Computed values

Crystal  Symmetry  Case  Theory  Remark  Result
rhombohedral HoTlTe2  R-3m  point defect H_i  a hydrogen-like model (on r²SCAN+rVV10's band mass)  a hydrogen-like estimate; 4f levels left out  defect acceptor charge transition level (CTL) relative to EV from the HSE06 hybrid functional 0.01 eV; HSE06 energy separation between the deepest defect level and the nearest band edge 0.01 eV
triclinic ordered GeSe0.875S0.125  P-1  point defect Co_Ge  the study of a defect in HSE06 (with r²SCAN+rVV10's lattice and size correction)  -  defect acceptor charge transition level (CTL) relative to EV from the HSE06 hybrid functional 0.95 eV; HSE06 energy separation between the deepest defect level and the nearest band edge 0.48 eV
Al4Sb3As  P-43m  V on Al's site  the study of a defect in HSE06 (in r²SCAN+rVV10's lattice)  -  defect acceptor charge transition level (CTL) relative to EV from the HSE06 hybrid functional 0.89 eV; HSE06 energy separation between the deepest defect level and the nearest band edge 0.55 eV
hexagonal ordered GaSe0.25S0.75  P6_3/mmc  point defect V_S  the study of a defect in HSE06 (with r²SCAN+rVV10's lattice and size correction)  -  defect acceptor charge transition level (CTL) relative to EV from the HSE06 hybrid functional 1.50 eV; distance of the deepest V_S transition level from the closest band edge in HSE06 0.65 eV